First-principles data

Hg5Te4S [R3m] by r²SCAN+rVV10 -> D_calc 7.82 g/cc, energy above the lowest-energy combination of other phases 34 meV per atom, cohesive energy per atom 1.82 eV atom⁻¹, total density of states (TDOS) at EF 0.02 per eV per atom
La3Ta2N6 [I4/mmm] by r²SCAN -> D_calc 8.57 g/cc, energy above the lowest-energy combination of other phases -148 meV per atom, cohesive energy per atom 6.76 eV atom⁻¹, total density of states (TDOS) at EF 0.16 per eV per atom
Ca2SnPF3 [P-3m1] by r²SCAN -> D_calc 3.65 g/cc, energy above the lowest-energy combination of other phases 60 meV per atom, cohesive energy per atom 4.80 eV atom⁻¹
TlRuO3 [P-31c] by r²SCAN -> D_calc 7.00 g/cc, energy above the lowest-energy combination of other phases -6 meV per atom, cohesive energy per atom 4.43 eV atom⁻¹
FeAsO4 [Pbcn] by r²SCAN+U -> D_calc 5.45 g/cc, energy above the lowest-energy combination of other phases -32 meV per atom [lab value: FeAsO4 (monoclinic, P21/c): density 4.32 g/cm³ (single crystal, specific gravity)]
Cu2NiV2O8 [C2/m] by r²SCAN+U -> D_calc 4.81 g/cc, energy above the lowest-energy combination of other phases 27 meV per atom
NbV3O [P4/mmm] by GGA-PBEsol -> D_calc 7.09 g/cc, energy above the lowest-energy combination of other phases 32 meV per atom, total density of states (TDOS) at EF 0.55 per eV per atom
amorphous SiAlOxNy (Si:Al = 87:13, O:N = 71:29) by a learned potential -> mass density ρm 2.580 g/cc, atomic number density 77.403 atoms/nm³, cation coordination number (average) 4.005
amorphous Ge0.42As0.15Sb0.12Se0.31 by r²SCAN+rVV10 (remark: a learned potential made the glass) -> material density 5.055 g/cc, elastic modulus (E) 37.9 GPa, average atomic coordination 3.15, average bond length 2.518 Å, formation energy E_f -0.0234 eV atom⁻¹
FeCo4Ni7 [P4/mmm] by r²SCAN -> D_calc 9.09 g/cc, energy above the lowest-energy combination of other phases 15 meV per atom, cohesive energy per atom 4.72 eV atom⁻¹, total density of states (TDOS) at EF 0.71 per eV per atom
amorphous Fe0.58Co0.16Zr0.05B0.21 by r²SCAN (remark: a learned potential made the glass) -> material density 7.449 g/cc, average atomic coordination 12.1, average bond length 2.488 Å, formation energy E_f -0.0190 eV atom⁻¹
ScNb2O6 [P21/c] by r²SCAN -> D_calc 5.08 g/cc, energy above the lowest-energy combination of other phases 45 meV per atom, cohesive energy per atom 6.88 eV atom⁻¹, total density of states (TDOS) at EF 0.33 per eV per atom
spinel CdAl2O4 [Fd-3m] by r²SCAN -> D_calc 5.22 g/cc, energy above the lowest-energy combination of other phases 28 meV per atom, cohesive energy per atom 5.49 eV atom⁻¹
WMoN4 [Pmmn] by r²SCAN -> D_calc 9.81 g/cc, cohesive energy per atom 5.85 eV atom⁻¹
K2HgSn [P63/mmc] by r²SCANh -> D_calc 4.64 g/cc, energy above the lowest-energy combination of other phases 44 meV per atom
CsGeSe3 [P-1] by r²SCAN -> D_calc 4.258 g/cc, mean nearest-neighbor separation 2.605 Å, length of lattice vector a 7.027 Å, b lattice parameter 7.501 Å, lattice constant c 7.828 Å, average Ge-site bond length (5 nearest neighbors) 2.570 Å [lab value: CsGeSe3 (orthorhombic): density 4.319 g/cm³ (single crystal, calculated from X-ray cell)]
amorphous Ge0.05Te0.45S0.5 by r²SCAN+rVV10 (remark: a learned potential made the glass) -> material density 4.18 g/cc
amorphous As0.44Te0.56 by a learned potential -> mass density ρm 5.399 g/cc, atomic number density 31.138 atoms/nm³, average coordination number Z 2.607
Cu2GaScO4 [P-3m1] by GGA-PBEsol -> D_calc 5.383 g/cc, mean nearest-neighbor separation 1.884 Å, length of lattice vector a 3.092 Å, lattice constant c 11.39 Å, average Sc-site bond length (6 nearest neighbors) 2.079 Å
GeTe2 [P-3m1] by r²SCAN+rVV10 -> D_calc 6.69 g/cc, energy above the lowest-energy combination of other phases 98 meV per atom, cohesive energy per atom 2.97 eV atom⁻¹, total density of states (TDOS) at EF 0.50 per eV per atom
amorphous SiHfLaOxNy (Si:Hf:La = 35:34:31, O:N = 71:29) by r²SCAN+rVV10 (remark: a learned potential made the glass) -> material density 6.41 g/cc
inverse Heusler Mn2RuSi by r²SCAN -> D_calc 8.14 g/cc, energy above the lowest-energy combination of other phases 52 meV per atom, cohesive energy per atom 4.72 eV atom⁻¹, total density of states (TDOS) at EF 0.37 per eV per atom
Y4SiGe3O14 [Pm] by r²SCAN -> D_calc 4.627 g/cc, mean nearest-neighbor separation 1.797 Å, length of lattice vector a 5.207 Å, b lattice parameter 8.098 Å, lattice constant c 7.478 Å, conventional unit cell angle β 110.0 °
NiIr2O5 [Cmcm] by r²SCAN+U -> D_calc 9.66 g/cc, energy above the lowest-energy combination of other phases 314 meV per atom, total density of states (TDOS) at EF 0.38 per eV per atom